DFT results

According to r2SCAN+rVV10, KLuGeS4 (P21) has an E above hull of 0.0 meV/atom, an atomisation energy per atom of 4.54 eV per atom and a ρ of 4.06 g/cc.
According to r2SCAN with HSE06's shift, amorphous (In2O3)0.429(SnO2)0.571 (remark: a learned potential made the glass) has a refractive index at 633 nm of 2.118.